Simulation summary

Within r²SCAN shifted to the HSE06 gap+SOC, hexagonal ordered Ba1.5Sr1.5BiN (P63/mmc) is found to have a computed absorption edge offset above Eg of 0.09 eV, a direct-transition absorption onset at α = 10 × 10⁴ cm⁻¹ of 1.68 eV, an optical absorption coefficient for vertical transitions at a wavelength of 589 nm of 18 per μm and a maximum theoretical PV efficiency for a 0.5-micrometer-thick absorber (direct absorption only) of 29.9 %. Within GFN1-xTB (tight binding), V6C3O (R3) is found to have an elastic stiffness c44 of 75.38 GPa, a Voigt-Reuss-Hill Poisson ratio ν_VRH of 0.315, an isotropic aggregate VP of 6.500 km s⁻¹, a S-wave velocity of the polycrystalline material of 3.380 km s⁻¹ and a Debye temperature from elastic constants of 520.0 K. Pt9Cu2Ag (P4/mmm) was studied in r2SCAN meta-GGA, where its real dielectric function ε1(633 nm) equals -19 and its imaginary permittivity ε″ at 633 nm equals 22. Within MACE-MPA-0 (machine-learned potential), rhombohedral SrPdAs2O6 (R3m) is found to have a volume of 17.3 Å3/atom. Within r2SCAN meta-GGA, Ti8Ga2C3N3 (P-3m1) is found to have a real dielectric function ε1(633 nm) of -4.0 and an imaginary permittivity ε″ at 633 nm of 26. orthorhombic Ba6SrYb2Al6O18 (Pnnm) was studied in r2SCAN meta-GGA, where its computed band-gap energy equals 0.23 eV. X2-Sc2SiO5 (C2/c) was studied in r²SCAN+rVV10, where its maximum acousto-optic figure of merit M2 for longitudinal waves equals 1.90 10⁻¹⁵ s³/kg, its largest Brillouin scattering figure of merit n⁷p²/ρv equals 83.5 10⁻⁹ m² s/kg, its dn_avg/dP equals 3.54 10⁻³ per GPa and its max. stress optical coefficient (SOC) equals 6.67 per TPa. Within r2SCAN meta-GGA, chalcopyrite beryllium silicon nitride (I-42d) ((100) biaxial strain, ε∥ = +1.5%, ε⊥ = 0) is found to have a mean nearest-neighbour (NN) spacing of 1.764 Å, a shortest bond length from Si to its first coordination sphere of 1.754 Å and a distance from silicon to the furthest atom in its first coordination sphere of 1.755 Å.